Computed values

compound & space group & method & result \\
\hline
Pb2SnSSe2 & P-3m1 & HISS & cell volume V (Z = 1) 165.1 Å³ \\
AlAuO$_2$ & R-3m & PBEsol & cell volume V (hexagonal axes) 132.8 Å³; number of formula units Z 3 \\
H$_6$MnNa$_3$ & R-3 & r2SCAN & cell volume V (hexagonal axes, Z = 3) 318.6 Å³ \\
Zr2VSi2 & P4/mbm & SCAN+rVV10 & cell volume V (Z = 2) 168.0 Å³ \\
Pd$_3$Ta & P6$_3$/mmc & LAK & cell volume V 129.3 Å³; number of formula units Z 2; volume per atom 16.17 Å³ \\
Cd$_6$PbS$_3$Se$_4$ & R3m & PET-OMAD-S (machine-learned potential) & cell volume V (hexagonal axes, Z = 3) 923.4 Å³ \\
B$_2$Co$_3$Y & P6/mmm & r2SCANh & cell volume V 64.92 Å³; number of formula units Z 1 \\
zinc-blende GaP & F-43m & SCAN & cell volume V 162.8 Å³; number of formula units Z 4; volume per atom 20.35 Å³ \\